Simulation summary

When AlGeSe (space group R$\bar{3}$m) is calculated with r2SCAN+rVV10, the selenium 4p band centre (filled states only, valence band top at zero) is -4.20 eV.

When cesium sodium tin phosphide (Cs$_{3}$Na$_{2}$SnP$_{3}$) (space group Cmce) is calculated with r2SCAN+rVV10, the phosphorus 3p band centre (filled states only, valence band top at zero) is -1.10 eV.